Formula	Symmetry	Method	Cell volume (36 atoms) [Å³]
Ca2Pd3Sn4	Cmce	r²SCAN	788.4